Simulation summary

1. Bi<sub>2</sub>CdO<sub>4</sub> (I4<sub>1</sub>/amd, #141): HSE06 magnetic moment per atom 0.00 μB per atom
2. La<sub>4</sub>Pd<sub>5</sub>Pt<sub>2</sub> (P2/m, #10): r²SCAN free-carrier plasma frequency 2.81 eV, rms band velocity at the Fermi level 3.52 ×10⁵ m/s, interconnect figure of merit ρλ 25.1 ×10⁻¹⁶ Ω m², minimum plasma energy ħω_p 2.62 eV, ħω_p (max) 3.16 eV, electrical resistivity times electron mean free path (ρ·λ) for transport along the best axis 20.9 ×10⁻¹⁶ Ω m²
3. Na<sub>2</sub>NpTi<sub>2</sub>S<sub>6</sub> (C2/m, #12): r²SCAN absolute value of eQV_zz/h at the titanium nucleus 21.0 MHz, max. NQR freq. (Ti) 4.51 MHz
4. Sb<sub>2</sub>Se (C2/m, #12): r2SCAN+rVV10 distance between the nearest antimony and selenium atoms 2.85 Å
5. substitutional Y on the Ni site at the NiSi(001)/Si(001) interface, impurity sheet density 1.12×10¹⁴ cm⁻²: HSE06 (remark: another sort of site lies lower; the contact is strongly strained; an idealized interface; the same calculation in r2SCAN failed its lab check) energy difference between the Ni-substitutional interface site and the main interface site (former minus latter) 0.00 eV, relative energy (Ni site in bulk-like NiSi vs. main interface site) 3.52 eV
6. BaMg<sub>5</sub>In<sub>2</sub> (Immm, #71): r²SCAN elastic stiffness C11 60.5 GPa, elastic stiffness C12 18.5 GPa, elastic stiffness C13 24.7 GPa, elastic stiffness C22 76.1 GPa, elastic stiffness C23 13.9 GPa, elastic stiffness C33 73.7 GPa
7. AgHg<sub>2</sub>GaSeS<sub>3</sub> (Cm, #8): PET-OMAD-S (machine-learned potential) G<sub>VRH</sub> 17.13 GPa, Hill-averaged Young's modulus 46.89 GPa, highest phonon frequency at q = 0 for the cell used in the calculation 321.0 cm-1, mixing energy relative to AgHg<sub>2</sub>GaSe<sub>4</sub> and AgHg<sub>2</sub>GaS<sub>4</sub> in the I-42m structure 2.873 meV atom⁻¹, Voigt-Reuss-Hill Poisson ratio ν<sub>VRH</sub> 0.368, longitudinal wave velocity of the polycrystalline aggregate 3.542 km s⁻¹
8. Cu2CdSiTe2S2 (Fmm2), Si vacancy: r2SCAN with HSE06 band edges (remark: further charges may be stable) trap level E<sub>t</sub> − E<sub>v</sub> (2+/+) 0.22 eV, trap depth E<sub>c</sub> − E<sub>t</sub> (2+/+) 0.95 eV
9. glassy boron silicon aluminum titanium oxide (Si/(B+Si+Al+Ti) = 0.24, Al/(B+Si+Al+Ti) = 0.23, Ti/(B+Si+Al+Ti) = 0.13): r2SCAN with HSE06's shift (remark: a learned potential made the glass) calculated Tauc gap 4.753 eV, refractive index at 633 nm 1.603
10. Tl5Y3S12 (C2): HSE06 calculated energy band gap 0.92 eV
11. Sr2NiRuO6 (Fm-3m): r2SCAN+U μ_Ni 1.73 μB, μ_Ru 1.11 μB, μ_O 0.10 μB
12. LaRu2Al10 (Cmcm): r²SCAN La 5d partial density of states at the Fermi level per eV per La atom 0.33, La 4f partial density of states at the Fermi level per eV per La atom 0.077, Ru 4d partial density of states at the Fermi level per eV per Ru atom 0.27, Al 3p partial density of states at the Fermi level per eV per Al atom 0.14
13. Co5Ir (Pmmn): r²SCAN Co 3d orbital occupancy per atom 7.7, E<sub>F</sub>-referenced center of mass of the occupied Co 3d partial DOS -2.96 eV, Ir 5d orbital occupancy per atom 8.1, E<sub>F</sub>-referenced center of mass of the occupied Ir 5d partial DOS -3.65 eV
14. La<sub>6</sub>GeTe<sub>5</sub> (C2/m, #12): r2SCAN+rVV10 free-carrier plasma frequency 3.56 eV, rms band velocity at the Fermi level 5.63 ×10⁵ m/s, interconnect figure of merit ρλ 22.6 ×10⁻¹⁶ Ω m², minimum plasma energy ħω_p 3.45 eV, ħω_p (max) 3.65 eV, electrical resistivity times electron mean free path (ρ·λ) for transport along the best axis 21.4 ×10⁻¹⁶ Ω m²
15. USnTe (P4/nmm, #129): r2SCAN+rVV10 magnetic moment per atom 0.00 μB per atom
16. Sc<sub>4</sub>RhAgGa<sub>2</sub> (R-3m, #166): r²SCAN avg. Im ε<sub>inter</sub> for λ from 800 to 2500 nm 23
17. Li<sub>2</sub>BaSnO<sub>4</sub> (I-42m, #121): MACE-MPA-0 (machine-learned potential) G<sub>VRH</sub> 29.48 GPa, Hill-averaged Young's modulus 77.10 GPa, elastic tensor component C<sub>11</sub> 121.8 GPa, elastic tensor component C<sub>12</sub> 50.29 GPa, elastic tensor component C<sub>13</sub> 44.53 GPa, elastic tensor component C<sub>33</sub> 88.31 GPa
18. ScAlN<sub>2</sub> (Pmmn, #59): revPBE0+SOC calculated direct gap E<sub>g</sub>,dir 2.783 eV
19. V<sub>6</sub>CoGe (Pm-3, #200): r²SCAN V 3d partial density of states at the Fermi level per eV per V atom 1.35, Co 3d partial density of states at the Fermi level per eV per Co atom 0.72, Ge 4s partial density of states at the Fermi level per eV per Ge atom 0.029, Ge 4p partial density of states at the Fermi level per eV per Ge atom 0.17
20. TaGe<sub>2</sub> (P6<sub>2</sub>22, #180): r²SCAN NN Ge–Ge separation 2.65 Å, distance between the nearest tantalum and germanium atoms 2.67 Å
21. SrTa<sub>4</sub>O<sub>11</sub> (P6<sub>3</sub>22, #182), (11-20) facet, terminated by 2 O, with a half-occupied layer of O, 2 Ta, TaO<sub>2</sub> and 2 O beneath, from the bulk band edges: r²SCAN surface electron affinity (EA) 4.04 eV
22. YScNiRu (F-43m, #216): r²SCAN Re ε<sub>r</sub> at 633 nm wavelength -2.9, imaginary part of the dielectric function at 633 nm 12
23. Ca<sub>2</sub>Pd<sub>7</sub>P<sub>4</sub> (Pmn2<sub>1</sub>, #31): r²SCAN mean Bader atomic volume of calcium 13.1 Å3, mean Bader atomic volume of palladium 17.5 Å3, mean Bader atomic volume of phosphorus 16.7 Å3
24. Sc2IrPt (P4/mmm): r²SCAN DOS at E<sub>F</sub> with SOC 0.43 per eV per atom, atomisation energy per atom including spin-orbit effects 6.06 eV per atom
25. YNi<sub>2</sub>Pt<sub>3</sub> (P6/mmm, #191): r²SCAN B<sub>0</sub> 196 GPa
26. RhVSe<sub>4</sub> (Cm, #8): r2SCAN+rVV10 absorption cross section per particle volume (C<sub>abs</sub>/V) for a small sphere immersed in water, 400 to 700 nm 9.9 μm²/μm³, absorption cross section per particle volume (C<sub>abs</sub>/V) for a small sphere immersed in water, 700 to 1350 nm 3.3 μm²/μm³
27. CsK<sub>2</sub>CuO<sub>2</sub> (Pnnm, #58): r²SCAN m<sub>e</sub>* along b 0.58 m0, electron effective mass along [100] 1.1 m0, m<sub>e</sub>* along c 1.3 m0
28. Cs<sub>3</sub>AuGe<sub>4</sub> (Pmmn, #59): r²SCAN mean Bader atomic volume of cesium 41.8 Å3, mean Bader atomic volume of gold 30.9 Å3, mean Bader atomic volume of germanium 34.0 Å3
29. Nb<sub>4</sub>W<sub>2</sub>PtCu (R-3m, #166): HISS volume 16.3 Å³/atom
30. AgF (P6<sub>3</sub>/mmc, #194): HSE06 (remark: doubtful: it relaxed to a cell whose proportions differ from the given one's by over 8%) minimum optical phonon frequency ω<sub>min</sub> at the Γ point (imaginary modes negative) 59.72 cm-1
31. Ti<sub>4</sub>GaSn (P-6m2, #187), biaxially strained by -3% in the (11-20) plane: PET-OMAD-S (machine-learned potential) minimum optical phonon frequency ω<sub>min</sub> at the Γ point (imaginary modes negative) 73.36 cm-1
32. Ba<sub>5</sub>Cd<sub>2</sub>Sb<sub>4</sub>O<sub>2</sub> (C2/m, #12): r2SCAN+SOC (remark: The undoped crystal's own electrons and holes change the coefficient by 10 μV/K or more up to 10¹⁸ per cm³ at 300 K, up to 10²⁰ at 600 K and up to 10²⁰ at 900 K, and the second set's often at heavier doping and lower temperature too. Those values, of which some even have their sign reversed, hang on the gap, and on giving electrons and holes the same relaxation time. r2SCAN usually makes a gap too narrow. HSE06 gives these bands a gap of 0.37 eV) undoped Seebeck coefficient along the third-best conducting direction at 300 K -200 uV/K, undoped Seebeck coefficient along the third-best conducting direction at 600 K 166 uV/K, undoped Seebeck coefficient along the third-best conducting direction at 900 K 130 uV/K